{"formula": "Hf4AlC3", "sg": "P63/mmc", "xc": "r²SCAN", "total moment μ_tot [μB per formula unit]": 0.00}
{"formula": "L21 AlNbNi2", "xc": "r²SCANh", "total moment μ_tot [μB per formula unit]": 0.00}